DFT results

formula  space group  method  result
Li$_{2}$MnSnS$_{4}$ (lithium manganese tin sulfide)  Pc, monoclinic  DFT-r2SCAN  phonon entropy at 50 K 24.0 J/(mol K); phonon entropy at 100 K 70.4 J/(mol K); phonon entropy at 200 K 156.8 J/(mol K); phonon entropy at 298 K 223.2 J/(mol K); phonon entropy at 600 K 353.6 J/(mol K); phonon entropy at 1000 K 453.6 J/(mol K)
tetragonal HoFe2Si2  I4/mmm  DFT-r2SCAN  E$_{hull}$ 0.0 meV atom⁻¹; Fermi-level density of states 0.28 per eV per atom; unrenormalised electronic heat capacity coefficient 3.25 mJ/(mol K²); D$_{calc}$ 7.18 g/cc; net magnetisation without the 4f contribution 5 μB per formula unit